Calculations on ZnSi2O5 (space group Cmcm) with DFT (PBEsol) yield a volume of the unit cell (Z = 4) of 308.5 Å³.

With LAK, we obtain for Mn3Si (space group Pm-3m) (remark: doubtful) a unit cell volume (4 atoms) of 57.75 Å³.

With DFT (PBEsol), we obtain for hexagonal ZnTe (space group #186) a cell volume V (8 atoms) of 221.9 Å³.

With HSE06 hybrid DFT, we obtain for cubic U (space group #229) a unit cell volume of 38.69 Å³ and a number of atoms in the cell of 2.

Calculations on monoclinic Na2SnTeO6 (space group #14) with r2SCAN meta-GGA yield a volume of the conventional unit cell (20 atoms) of 228.2 Å³.

Calculations on wurtzite ZnO (space group P63mc) with PET-OMat-S (machine-learned potential) yield a volume of the conventional unit cell of 49.64 Å³ and a number of formula units Z of 2.

Calculations on monoclinic YAl5N6 (space group #10) with DFT (PBE) yield a unit-cell volume (12 atoms) of 114.8 Å³ and a volume per atom of 9.570 Å³.

With HSEsol+SOC, we obtain for monoclinic SnSi2Ge3N8 (space group #6) a conventional cell volume of 169.2 Å³ and a number of formula units Z of 1.

With N12, we obtain for tetragonal LiCd2InTe4 (space group #121) a unit cell volume (16 atoms) of 539.7 Å³.

Calculations on trigonal ordered Sr0.5Ca0.5AuGa (space group #164) with WC yield a unit cell volume of 136.0 Å³, a number of atoms in the cell of 6 and a volume per atom of 22.67 Å³.

With r2SCAN+rVV10, we obtain for monoclinic C12H16Cl6N2O3 (space group #13) a unit cell volume of 937.6 Å³ and a number of formula units Z of 2.

With r2SCAN meta-GGA, we obtain for hexagonal Ti3Mo2Si3C (space group #193) a unit cell volume (18 atoms) of 243.7 Å³.

With r2SCAN meta-GGA, we obtain for monoclinic KClO3 a conventional cell volume of 170.1 Å³ and a number of formula units Z of 2.

With r2SCAN meta-GGA, we obtain for orthorhombic ScPdZn (space group #63) a unit cell volume (12 atoms) of 204.7 Å³ and a volume per atom of 17.06 Å³.

With r2SCAN+rVV10, we obtain for MgSc2Nb4S3 (space group I4/mmm) a volume of the conventional unit cell (Z = 2) of 362.0 Å³.

With OFR2, we obtain for AuBe5-type HfNi5 a unit-cell volume (24 atoms) of 286.1 Å³ and a volume per atom of 11.92 Å³.